First-principles data

According to optB88-vdW, WAl in No. 194 has a volume of the conventional unit cell of 62.45 Å³, a number of formula units Z of 2 and a volume per atom of 15.61 Å³.

According to r2SCAN, Ni8SnAs2 in No. 2 has a volume of the conventional unit cell of 134.0 Å³ and a number of formula units Z of 1.

At the vdW-DF-C09 level, Ag2In in P63/mmc shows a volume of the conventional unit cell of 112.1 Å³, a number of formula units Z of 2 and a volume per atom of 18.69 Å³.

According to r2SCAN, TlFeS2 in C2/m has a volume of the conventional unit cell of 392.6 Å³ and a number of formula units Z of 4.

According to PBEsol, FrGaP in No. 71 has a volume of the conventional unit cell of 392.9 Å³, a number of formula units Z of 4 and a volume per atom of 32.74 Å³.

At the PET-MAD-S 1.6 (machine-learned potential) level, CsRbCu4Cl4I2 in Pm shows a volume of the conventional unit cell of 337.2 Å³ and a number of formula units Z of 1.

At the r2SCAN level, TiNbO4 in I-4m2 shows a volume of the conventional unit cell (12 atoms) of 148.4 Å³ and a volume per atom of 12.37 Å³.

At the PBEsol level, PdPt3 in No. 221 shows a volume of the conventional unit cell (Z = 1) of 59.62 Å³.

At the LDA level, PbAl2SnO6 in R3 shows a volume of the conventional unit cell (hexagonal axes) of 317.5 Å³ and a number of formula units Z of 3.

According to PET-OMAD-S (machine-learned potential), InPt2Si2 in No. 12 has a volume of the conventional unit cell (10 atoms) of 169.5 Å³.

According to LDA, SbH3 in No. 40 has a volume of the conventional unit cell (Z = 4) of 235.1 Å³.

At the PET-MAD-S 1.6+D3(BJ) (machine-learned potential) level, AgHg2AlTe4 in No. 121 shows a volume of the conventional unit cell of 519.5 Å³ and a number of atoms in the cell of 16.

According to PBEsol, AlSnO3 in No. 162 has a volume of the conventional unit cell of 138.5 Å³ and a number of formula units Z of 2.

According to r2SCAN+rVV10, Na2HgTe in No. 225 has a volume of the conventional unit cell of 427.7 Å³, a number of atoms in the cell of 16 and a volume per atom of 26.73 Å³.

According to PBEsol, Hf2TaV3C4 in C2 (remark: doubtful: it relaxed to a cell whose proportions differ from the given one's by over 8%) has a volume of the conventional unit cell (20 atoms) of 245.5 Å³.

According to r2SCAN, Na2Ag2HfSe4 in No. 12 has a volume of the conventional unit cell of 419.4 Å³ and a number of atoms in the cell of 18.